Crystal; Symmetry; System; Functional; Remark; Result; lab value
SiTe2 (silicon ditelluride); P21/c, #14; -; r²SCAN+rVV10; without LO-TO splitting; highest zone-center phonon frequency 398 cm-1; -
1T-PtSe2; P-3m1; -; HSE06+SOC; -; "undoped carriers of each sign (300 K) 9.3e+18 per cm³; undoped carriers of each sign (600 K) 3.2e+19 per cm³; undoped carriers of each sign (900 K) 7.4e+19 per cm³"; -
CuAu-ordered GaSb0.5As0.5; -; -; HSE06; -; calculated band gap 0.66 eV; GaSb0.5As0.5 (alloy, F-43m): band gap 0.81 eV
YSc4As5; Immm, #71; -; r²SCAN; -; "interband ε2 (3 eV) 12; interband ε2 (5 eV) 7.9"; -
C34H28Cl4Cu2N2O8; P-1, #2; -; r²SCAN+rVV10 shifted to the HSE06 gap; -; "onset of direct absorption at 1 per μm 4.54 eV; calculated onset above band gap 0.53 eV; onset of direct absorption at 10 per μm 5.20 eV; direct absorption at 589 nm 0.00 per μm; efficiency of an ideal solar cell 0.5 μm thick by direct absorption 0.0 %"; -
Ba2ScPd4Sn3; P-4m2, #115; -; r²SCAN; -; "unscreened plasma energy of free electrons 3.17 eV; least unscreened plasma energy over polarisations 1.73 eV; lowest plasmon 11.56 eV; plasmonic quality −ε1/ε2 at 633 nm 0.22; sunlight absorbed by an opaque piece 43 %; daylight through a 10 nm film 36 %"; -
Ta2Ru4ZnSi; P4/mmm, #123; -; r²SCAN+rVV10; -; net magnetic moment 0.00 μB/atom; -
Cu2AuIn; Pmmn, #59; -; r²SCAN; -; "interband ε2 (3 eV) 11; interband ε2 (5 eV) 4.7"; -
SrCa2Pd2; P4/mbm; -; r²SCAN; -; "unscreened plasma energy of free electrons 2.36 eV; least unscreened plasma energy over polarisations 2.06 eV; lowest plasmon 7.20 eV; plasmonic quality −ε1/ε2 at 633 nm 0.61; sunlight absorbed by an opaque piece 41 %; daylight through a 10 nm film 40 %"; -
PuCl3 (plutonium(III) chloride); P63/m, #176; -; r²SCAN; -; bulk modulus 39 GPa; -
TiZn2Si; P4/mmm, #123; +1% (001) biaxial strain; LDA; -; lowest optical phonon at the zone centre (negative if imaginary) 157.6 cm⁻¹; -
Sr2Sn2Se3S; Cm, #8; -; AM05; doubtful: it includes the strain energy of another functional's geometry; energy of mixing from SrSnS2 and SrSnSe2 in the Cm structure -2.060 meV/atom; -
Ba3Nb8O11F2; I4/mmm; -; r²SCAN; -; bulk modulus 154 GPa; -
Cu2TiTe3; C2/m, #12; electrons in the conduction band; r²SCAN+SOC; The undoped crystal's own electrons and holes change the coefficient by 10 μV/K or more up to 10²⁰ per cm³ at 300 K, up to 10²⁰ at 600 K and up to 10²¹ at 900 K, and the second set's often at heavier doping and lower temperature too. Those values, of which some even have their sign reversed, hang on the overlap, and on giving electrons and holes the same relaxation time. r2SCAN can close a real gap; "Seebeck coefficient at 300 K (doping 1e+18 per cm³) 20 μV/K; Seebeck coefficient at 300 K (doping 1e+20 per cm³) -122 μV/K; Seebeck coefficient at 300 K (doping 1e+21 per cm³) -22 μV/K"; -
BeSiB2As4; I-4, #82; -; DD-RSH-CAM with spin-orbit coupling; -; calculated excess of the least direct gap over the band gap by DD-RSH-CAM 0.22 eV; -
La3Pt4Cu2; C2/m, #12; -; r²SCAN; -; "electrons per atom (filled shells, La 5d) 2.0; band centre from the Fermi level (filled shells, La 5d) -3.12 eV; electrons per atom (filled shells, La 4f) 0.2; band centre from the Fermi level (filled shells, La 4f) -2.45 eV; electrons per atom (filled shells, Pt 5d) 9.1; band centre from the Fermi level (filled shells, Pt 5d) -3.23 eV"; -
VNi3Ir; Cm, #8; 193Ir Mössbauer resonance; r²SCAN; -; isomer shift against Ir metal (Ir) 1.43 mm/s; -
BaYF5; C2/c, #15; -; r²SCAN; -; "electron density of states mass 0.64 m_e; effective density of conduction states at 300 K 1.3e+19 per cm³; distance to the next conduction band 1.38 eV; hole mass 1.3 m_e; hole density of states mass 14 m_e; effective density of valence states at 300 K 1.3e+21 per cm³"; -
MgAl2Se4(0001) (R-3m) deposited on Ge(100) (Fd-3m), lattice match 2; -; -; r²SCAN+rVV10 with HSE06 band edges; -; "valence offset (film less substrate) -1.30 eV; conduction offset (film less substrate) -0.0131 eV"; -
amorphous Hf–Sr–O (21.3 at.% Hf, 18.1 at.% Sr and 60.6 at.% O); -; -; r²SCAN+rVV10; a learned potential made the glass; "Cahill-Pohl minimum thermal conductivity at 300 K 0.72 W/(m K); Cahill-Pohl minimum thermal conductivity at high temperature 0.77 W/(m K); longitudinal speed of sound 4.22 km/s; transverse speed of sound 2.18 km/s"; -
monoclinic lead orthophosphate; -; -; r²SCAN+rVV10; -; "mean Bader charge (Pb) 1.51 e; mean Bader charge (P) 3.85 e; mean Bader charge (O) -1.53 e"; -
dwornikite (NiSO4·H2O); -; -; LDA; in its own antiferromagnetic order; net magnetic moment 0.00 μB/atom; -
InGa3P3Sb (11-20); P3m1, #156; thickness t = 8.1 Å; r²SCAN; -; calculated band gap 1.47 eV; -
GaIn2BAs4; P3m1; -; PBEsol; -; calculated band gap 0.00 eV; -
VNi6Zn5; Cmmm, #65; -; r²SCAN; -; "plasma frequency 3.50 eV; rms Fermi velocity 3.19 ×10⁵ m/s; resistivity times mean free path 13.8 ×10⁻¹⁶ Ω m²; lowest plasma frequency 2.39 eV; highest plasma frequency 4.32 eV; resistivity times mean free path along best axis 9.25 ×10⁻¹⁶ Ω m²"; -
WTa6; I4/mmm, #139; -; EAM (force field); without LO-TO splitting; highest zone-center phonon frequency 153 cm-1; -
Hf5Ni; P4/mmm; -; PBEsol+SOC; -; density of states within about 0.2 eV of the Fermi level 1.052 states/eV per atom; -
orthorhombic barium dihydride; -; -; r²SCANh; -; calculated band gap 3.91 eV; -
cubic perovskite lanthanum aluminum oxide; -; -1% (001) biaxial strain; LDA (VWN); -; calculated band gap 3.23 eV; unstrained LaAlO3 (perovskite, R-3c): band gap 5.6 eV
Li4Sm3Ge4; Immm, #71; -; r²SCAN; -; "plasma energy in r2SCAN 2.77 eV; resistivity at 300 K of a square wire 8 nm wide in r2SCAN 43.9 μΩ cm; phonon-limited resistivity at 77 K by Ziman's formula in r2SCAN 6.61 μΩ cm; Drude lifetime of the electrons at 300 K in r2SCAN 16.0 fs; rise of the phonon-limited resistivity with temperature at 300 K in r2SCAN 0.366 % per K; ratio of the highest to the lowest resistivity by direction 2.25"; -
amorphous Si–B–O–N (30.6 at.% Si, 7.2 at.% B, 43 at.% O and 19.3 at.% N); -; -; r²SCAN with HSE06's shift; a learned potential made the glass; "calculated Tauc gap 6.040 eV; refractive index at 633 nm 1.636"; -
ordered Mn3Si1.5Ge0.5; R3m, #160; 6 GPa; PBEsol+DMFT; -; "largest lasting moment of a d shell in the paramagnet 0.908 μB; largest instantaneous moment of a d shell 2.104 μB; mass enhancement of the quasiparticles 2.224"; -